{"compound": "La₂ScInO₆", "space_group": "No. 225", "method": "DFT-PBEsol", "unit cell volume (Z = 4) [Å³]": 538.5}
{"compound": "Li₆Ba₄TaNbN₈", "space_group": "No. 5", "method": "DFT-PBEsol", "conventional cell volume [Å³]": 598.6, "number of atoms in the cell": 40, "volume per atom [Å³]": 14.96}
{"compound": "HgP", "space_group": "No. 166", "method": "rev-vdW-DF2", "unit-cell volume (hexagonal axes, Z = 6) [Å³]": 284.0, "volume per atom [Å³]": 23.67}
{"compound": "epsilon-hafnium dihydride", "space_group": "No. 139", "method": "PBE+SOC", "unit cell volume (6 atoms) [Å³]": 52.42}